{"formula": "rhombohedral YRh4CuSn2", "sg": "R-3m, rhombohedral", "xc": "r²SCAN", "formation energy from the elements [eV atom⁻¹]": -0.57}
{"formula": "SnO glass (atomic ratio Sn:O = 33.3:66.7)", "case": "Mo substituting for Sn", "xc": "HSE06", "remark": "this method failed its lab check; a learned potential made the glass; only 2 of 6 sites gave a value", "standard deviation over sites of the 0/-1 transition level above the valence band edge [eV]": 0.20, "standard deviation over sites of the +1/-1 transition level above the valence band edge [eV]": 0.12}